Computed values

1. Ta6Cr2FeCo3 in Immm: HSE unit cell volume 351.7 Å³, number of formula units Z 2
2. ZrTh2O6 in P-3m1, #164: GGA-PBEsol unit cell volume (Z = 1) 118.7 Å³
3. Cr2HF in P-4m2, #115: MACE-MPA-0 (machine-learned potential) (remark: not the ground state; doubtful: it relaxed to a cell whose proportions differ from the given one's by over 8%) unit cell volume 70.73 Å³, number of formula units Z 1
4. RhCsSe2 in R-3m, #166: revTPSS unit cell volume (hexagonal axes, 12 atoms) 303.6 Å³